Computed values

Sr2Mn3Bi2O2 (#139), double counting: following, kelvin: 600 / PBEsol+DMFT at 600 K, paramagnetic / gap of the paramagnet by DMFT: 0.8 eV / paramagnet's largest lasting local moment along one axis by DMFT: 4.8 μB / largest instantaneous local moment along one axis by DMFT: 4.79 μB
MnNbI6 (#146), double counting: following, kelvin: 600 / PBEsol+DMFT at 600 K, paramagnetic / gap of the paramagnet by DMFT: 0.0 eV / paramagnet's largest lasting local moment along one axis by DMFT: 4.8 μB / largest instantaneous local moment along one axis by DMFT: 4.82 μB
Sr2CoMnO5 (#46), double counting: following, kelvin: 600 / PBEsol+DMFT at 600 K, paramagnetic / gap of the paramagnet by DMFT: 0.0 eV / paramagnet's largest lasting local moment along one axis by DMFT: 3.9 μB / largest instantaneous local moment along one axis by DMFT: 4.01 μB
βII-dilithium manganese silicate, double counting: following, kelvin: 600 / PBEsol+DMFT at 600 K, paramagnetic / gap of the paramagnet by DMFT: 5.2 eV / paramagnet's largest lasting local moment along one axis by DMFT: 4.8 μB / largest instantaneous local moment along one axis by DMFT: 4.86 μB
rutile manganous fluoride (#136), double counting: following, kelvin: 600 / PBEsol+DMFT at 600 K, paramagnetic / gap of the paramagnet by DMFT: 5.9 eV / paramagnet's largest lasting local moment along one axis by DMFT: 4.9 μB / largest instantaneous local moment along one axis by DMFT: 4.93 μB; vs lab value: MnF2 (rutile, P42/mnm): band gap = 9.0 eV
2H-BaMnO3 (P63/mmc), double counting: following, kelvin: 600 / PBEsol+DMFT at 600 K, paramagnetic / gap of the paramagnet by DMFT: 1.3 eV / paramagnet's largest lasting local moment along one axis by DMFT: 2.9 μB / largest instantaneous local moment along one axis by DMFT: 3.08 μB
Ba2CoPtO6 (#164), double counting: following, kelvin: 600 / PBEsol+DMFT at 600 K, paramagnetic / gap of the paramagnet by DMFT: 0.5 eV / paramagnet's largest lasting local moment along one axis by DMFT: 1.0 μB / largest instantaneous local moment along one axis by DMFT: 1.55 μB
SrMnO2 (P4/mmm), double counting: following, kelvin: 600 / PBEsol+DMFT at 600 K, paramagnetic / gap of the paramagnet by DMFT: 0.0 eV / paramagnet's largest lasting local moment along one axis by DMFT: 4.5 μB / largest instantaneous local moment along one axis by DMFT: 4.58 μB